DFT results

InB<sub>5</sub>AsSb<sub>5</sub> (Cm, monoclinic) | PET-OMAD-S (machine-learned potential) | unit cell volume (24 atoms) 461.0 Å³